DFT results

C14 Laves phase CsNa2 [P63/mmc] by DFT-r2SCAN -> unscreened plasma energy of free electrons 2.77 eV, least unscreened plasma energy over polarisations 2.68 eV, lowest plasmon 4.42 eV, width of clear window above plasmon 8.24 eV, plasmonic quality −ε1/ε2 at 633 nm 2.4, sunlight absorbed by an opaque piece 25 %